Compound	Symmetry	Theory	Result
Ti3Re2Ga	P4/mmm	r²SCAN	unit cell volume 91.32 Å³; number of atoms in the cell 6
CsCa2Nb3O10	P4/mmm	GGA-PBE	unit cell volume 240.3 Å³; number of formula units Z 1; volume per atom 15.02 Å³
LiTa$_2$W$_2$B$_5$	P$\bar{1}$	GGA-PBE	unit cell volume 211.8 Å³; number of formula units Z 2; volume per atom 10.59 Å³
Ni$_2$Ga$_2$Al	P$\bar{3}$m1	GGA-PBEsol	unit cell volume 67.20 Å³; number of atoms in the cell 5; volume per atom 13.44 Å³